First-principles data

Compound & Symmetry & Theory & Remark & M$_{tot}$ per f.u. [μB] \\
\hline
TiRuCoGe & F$\bar{4}$3m & r2SCAN meta-GGA & other calculations of this phase find no net moment & 1.00 \\